First-principles data

Hf5Si3N (P63/mcm)
functional: r²SCAN
G-modulus: 121 GPa
Young's modulus: 295 GPa
Poisson ratio (ν): 0.22
volumetric mass density: 11.3 g/cm³
B: 173 GPa
universal anisotropy index A^U: 0.04

RuH (Fm-3m)
functional: r²SCAN
G-modulus: 178 GPa
Young's modulus: 446 GPa
Poisson ratio (ν): 0.25
volumetric mass density: 10.8 g/cm³
B: 298 GPa
universal anisotropy index A^U: 0.01

Cu$_{3}$Nd$_{3}$Sb$_{4}$ (#220)
functional: r²SCAN
G-modulus: 52.8 GPa
Young's modulus: 129 GPa
Poisson ratio (ν): 0.23
volumetric mass density: 7.96 g/cm³
B: 78.6 GPa
universal anisotropy index A^U: 0.00

CrIr3 (Pm-3m)
functional: r²SCAN
G-modulus: 219 GPa
Young's modulus: 533 GPa
Poisson ratio (ν): 0.22
volumetric mass density: 18.9 g/cm³
B: 315 GPa
universal anisotropy index A^U: 0.31

Mn$_{2}$TiC (#129)
functional: r²SCAN
G-modulus: 115 GPa
Young's modulus: 265 GPa
Poisson ratio (ν): 0.16
volumetric mass density: 5.83 g/cm³
B: 128 GPa
universal anisotropy index A^U: 0.21

Ti2WSn (P4/mmm)
functional: r²SCAN
G-modulus: 66.3 GPa
Young's modulus: 174 GPa
Poisson ratio (ν): 0.32
volumetric mass density: 9.60 g/cm³
B: 157 GPa
universal anisotropy index A^U: 0.34

Al$_{4}$NiZnO$_{8}$ (#216)
functional: r2SCAN+U
G-modulus: 82 GPa
Young's modulus: 219 GPa

CoBe2 (I4/mmm)
functional: r²SCAN
G-modulus: 125 GPa
Young's modulus: 304 GPa

Sr2RhHfO6 (Fm-3m)
functional: r²SCAN
G-modulus: 95.2 GPa
Young's modulus: 243 GPa
Poisson ratio (ν): 0.28
volumetric mass density: 7.12 g/cm³
B: 182 GPa
universal anisotropy index A^U: 0.43

L12 Rh$_{3}$Nb
functional: r²SCAN
G-modulus: 159 GPa
Young's modulus: 399 GPa
Poisson ratio (ν): 0.26
volumetric mass density: 11.5 g/cm³
B: 274 GPa
universal anisotropy index A^U: 0.30

CuPt$_{6}$Zr (#123)
functional: r²SCAN
G-modulus: 84.1 GPa
Young's modulus: 226 GPa
Poisson ratio (ν): 0.34
volumetric mass density: 17.9 g/cm³
B: 240 GPa
universal anisotropy index A^U: 0.33

AgTmGe (#189)
functional: r²SCAN
G-modulus: 59.5 GPa
Young's modulus: 148 GPa
Poisson ratio (ν): 0.24
volumetric mass density: 9.73 g/cm³
B: 96.4 GPa
universal anisotropy index A^U: 0.05

Mo$_{6}$Sc$_{2}$CuBiO$_{24}$ (#4)
functional: r²SCAN
G-modulus: 19 GPa
Young's modulus: 44 GPa

Al$_{2}$TcMo$_{2}$Nb$_{3}$ (#5)
functional: r²SCAN
G-modulus: 105 GPa
Young's modulus: 269 GPa

CuP10 (P-1)
functional: r2SCAN+rVV10
G-modulus: 21.5 GPa
Young's modulus: 51.7 GPa
Poisson ratio (ν): 0.20
volumetric mass density: 2.79 g/cm³
B: 20.0 GPa
universal anisotropy index A^U: 4.4

In$_{2}$AgAsS$_{2}$ (#119)
functional: r2SCAN+rVV10
G-modulus: 17.3 GPa
Young's modulus: 47.4 GPa
Poisson ratio (ν): 0.37
volumetric mass density: 5.17 g/cm³
B: 61.0 GPa
universal anisotropy index A^U: 0.81